| formula | symmetry | experimental value | theory | result |
|---|---|---|---|---|
| TiAuIn | F-43m | - | r2SCAN meta-GGA | band gap pressure coefficient 5.5 meV/GPa; calculated volume deformation potential of the band gap a_V -0.64 eV; calculated a_V (lowest direct gap) -1.28 eV; bulk modulus −V(∂P/∂V) 118 GPa |
| (NH4)2SnCl6 | Fm-3m | bulk modulus = 13.6 GPa (single crystal, 292 K, from single-crystal elastic constants) | r²SCAN+rVV10 | band gap pressure coefficient -109 meV/GPa; calculated volume deformation potential of the band gap a_V 1.85 eV; calculated a_V (lowest direct gap) 1.85 eV; bulk modulus −V(∂P/∂V) 17.0 GPa |
| K4I2O9 | P63/mmc | - | r2SCAN meta-GGA | band gap pressure coefficient 76.7 meV/GPa; calculated volume deformation potential of the band gap a_V -2.57 eV; calculated a_V (lowest direct gap) -2.57 eV; bulk modulus −V(∂P/∂V) 33.5 GPa |
| BaCdSbH | P4/nmm | - | r²SCAN+rVV10 | band gap pressure coefficient -134 meV/GPa; calculated volume deformation potential of the band gap a_V 4.45 eV; calculated a_V (lowest direct gap) 4.45 eV; bulk modulus −V(∂P/∂V) 33.1 GPa |
| Ca3Fe2(SeO3)6 | R-3c | - | r²SCAN+U | band gap pressure coefficient -5.6 meV/GPa; calculated volume deformation potential of the band gap a_V 0.30 eV; calculated a_V (lowest direct gap) -0.29 eV; normalized volume derivative of the magnetic moment, (V/M)(dM/dV) 0.00; bulk modulus −V(∂P/∂V) 54.1 GPa |
| Sr2InSbO6 | P21/c | - | r2SCAN meta-GGA | band gap pressure coefficient 65.7 meV/GPa; calculated volume deformation potential of the band gap a_V -10.1 eV; calculated a_V (lowest direct gap) -10.1 eV; bulk modulus −V(∂P/∂V) 153 GPa |
| CoO2 | C2/m | - | r²SCAN+U+rVV10 | band gap pressure coefficient -31.5 meV/GPa; calculated volume deformation potential of the band gap a_V 1.50 eV; calculated a_V (lowest direct gap) 0.71 eV; normalized volume derivative of the magnetic moment, (V/M)(dM/dV) 0.25; bulk modulus −V(∂P/∂V) 47.6 GPa |
| CaAu2F8 | Pnnm | - | r2SCAN meta-GGA | band gap pressure coefficient -47.5 meV/GPa; calculated volume deformation potential of the band gap a_V 0.81 eV; calculated a_V (lowest direct gap) 0.85 eV; bulk modulus −V(∂P/∂V) 17.0 GPa |
| MgSnO3 | I4/mcm | - | r2SCAN meta-GGA | band gap pressure coefficient 35.2 meV/GPa; calculated volume deformation potential of the band gap a_V -6.10 eV; bulk modulus −V(∂P/∂V) 173 GPa |
| AgZr2F11 | Ibam | - | r2SCAN meta-GGA | band gap pressure coefficient 40.5 meV/GPa; calculated volume deformation potential of the band gap a_V -1.72 eV; calculated a_V (lowest direct gap) -1.69 eV; bulk modulus −V(∂P/∂V) 42.6 GPa |
| SrAlSbO5 | C2/c | - | r2SCAN meta-GGA | band gap pressure coefficient 75.4 meV/GPa; calculated volume deformation potential of the band gap a_V -9.04 eV; calculated a_V (lowest direct gap) -7.89 eV; bulk modulus −V(∂P/∂V) 120 GPa |
| C14H11ClF3N | P-1 | - | r²SCAN+rVV10 | band gap pressure coefficient -34.7 meV/GPa; calculated volume deformation potential of the band gap a_V 0.39 eV; calculated a_V (lowest direct gap) 0.03 eV; bulk modulus −V(∂P/∂V) 11.1 GPa |
| P | Amm2 | P (red): bulk modulus = 10.9 GPa (298 K) | r²SCAN+rVV10 | band gap pressure coefficient -263 meV/GPa; calculated volume deformation potential of the band gap a_V 4.34 eV; calculated a_V (lowest direct gap) 2.08 eV; bulk modulus −V(∂P/∂V) 16.5 GPa |
| Mg3SeS2 | Cc | - | r2SCAN meta-GGA | band gap pressure coefficient 89.2 meV/GPa; calculated volume deformation potential of the band gap a_V -5.02 eV; calculated a_V (lowest direct gap) -5.02 eV; bulk modulus −V(∂P/∂V) 56.3 GPa |
| Ba7Sn(BO3)6 | R-3 | - | r2SCAN meta-GGA | band gap pressure coefficient 66.7 meV/GPa; calculated volume deformation potential of the band gap a_V -4.40 eV; calculated a_V (lowest direct gap) -4.75 eV; bulk modulus −V(∂P/∂V) 66.0 GPa |
| BaMn2O4(O2)2 | Fddd | - | r2SCAN meta-GGA | band gap pressure coefficient -32.3 meV/GPa; calculated volume deformation potential of the band gap a_V 1.25 eV; calculated a_V (lowest direct gap) 1.33 eV; normalized volume derivative of the magnetic moment, (V/M)(dM/dV) 0.24; bulk modulus −V(∂P/∂V) 38.7 GPa |
| MgCr3(SO4)6 | R3 | - | r²SCAN+U | band gap pressure coefficient 33.5 meV/GPa; calculated volume deformation potential of the band gap a_V -1.94 eV; calculated a_V (lowest direct gap) -2.16 eV; normalized volume derivative of the magnetic moment, (V/M)(dM/dV) 0.25; bulk modulus −V(∂P/∂V) 58.1 GPa |
| CoTa2F12 | P-1 | - | r²SCAN+U+rVV10 | band gap pressure coefficient -14.8 meV/GPa; calculated volume deformation potential of the band gap a_V 0.36 eV; calculated a_V (lowest direct gap) 0.30 eV; normalized volume derivative of the magnetic moment, (V/M)(dM/dV) 0.00; bulk modulus −V(∂P/∂V) 24.2 GPa |
| MgZn2O3 | P-3m1 | - | r2SCAN meta-GGA | band gap pressure coefficient 32.0 meV/GPa; calculated volume deformation potential of the band gap a_V -5.86 eV; calculated a_V (lowest direct gap) -5.86 eV; bulk modulus −V(∂P/∂V) 183 GPa |
| LaScGeO5 | C2/c | - | r2SCAN meta-GGA | band gap pressure coefficient 18.2 meV/GPa; calculated volume deformation potential of the band gap a_V -2.08 eV; calculated a_V (lowest direct gap) -2.08 eV; bulk modulus −V(∂P/∂V) 114 GPa |
| CuTaPS5 | P-1 | - | r²SCAN+rVV10 | band gap pressure coefficient -77.6 meV/GPa; calculated volume deformation potential of the band gap a_V 1.71 eV; calculated a_V (lowest direct gap) 1.70 eV; bulk modulus −V(∂P/∂V) 22.0 GPa |
| Mn3Cr3W2O16 | P1 | - | r²SCAN+U | band gap pressure coefficient 6.8 meV/GPa; calculated volume deformation potential of the band gap a_V -0.86 eV; calculated a_V (lowest direct gap) -1.08 eV; normalized volume derivative of the magnetic moment, (V/M)(dM/dV) 0.32; bulk modulus −V(∂P/∂V) 126 GPa |
| C4H4CuO6 | P21212 | - | r²SCAN+rVV10 | band gap pressure coefficient -31.3 meV/GPa; calculated volume deformation potential of the band gap a_V 1.47 eV; calculated a_V (lowest direct gap) 1.54 eV; normalized volume derivative of the magnetic moment, (V/M)(dM/dV) 0.00; bulk modulus −V(∂P/∂V) 47.0 GPa |
| Rb3Fe2S4 | Pnma | - | r²SCAN+rVV10 | band gap pressure coefficient 10.9 meV/GPa; calculated volume deformation potential of the band gap a_V -0.30 eV; calculated a_V (lowest direct gap) -0.43 eV; normalized volume derivative of the magnetic moment, (V/M)(dM/dV) 0.14; bulk modulus −V(∂P/∂V) 27.3 GPa |